1. CrSbO4 (Cmmm): r²SCAN+U elastic modulus c44 111 GPa, elastic modulus c55 145 GPa, elastic modulus c66 48.2 GPa
2. barium manganese oxide BaMn2O4 (P2_1/m): r²SCAN+U elastic modulus c46 -0.1 GPa
3. Mn2SiF8 (C2/m): r²SCAN+U elastic modulus c46 7.9 GPa
4. lanthanum zinc aluminum sulfide La3ZnAlS7 (P6_3): r2SCAN elastic modulus c11 112 GPa, elastic modulus c12 34.8 GPa, elastic modulus c13 47.7 GPa, elastic modulus c33 63.1 GPa, elastic modulus c44 32.8 GPa
5. La3Te4Br (Pnma): r²SCAN+rVV10 elastic modulus c44 28.1 GPa, elastic modulus c55 29.1 GPa, elastic modulus c66 34.1 GPa
6. intermetallic TiIrIn (C2/m): r2SCAN (remark: elastically unstable) elastic modulus c44 -13.7 GPa, elastic modulus c55 28.5 GPa, elastic modulus c66 41.9 GPa, elastic modulus c15 -3.0 GPa, elastic modulus c25 -3.0 GPa, elastic modulus c35 -18.8 GPa
7. intermetallic ScNiPd (C2/m): r2SCAN elastic modulus c46 -5.3 GPa
8. HfAg2As2O6 (C2/m): r2SCAN elastic modulus c11 54.3 GPa, elastic modulus c12 33.3 GPa, elastic modulus c13 14.8 GPa, elastic modulus c22 154 GPa, elastic modulus c23 64.1 GPa, elastic modulus c33 154 GPa